Simulation summary

C₁₂H₁₂S₄ in P2₁/c, no. 14, at 2 GPa
functional: rVV10
remark: doubtful: the cell isn't fully relaxed
lowest optical phonon frequency at Γ (imaginary shown as negative): 24.08 cm⁻¹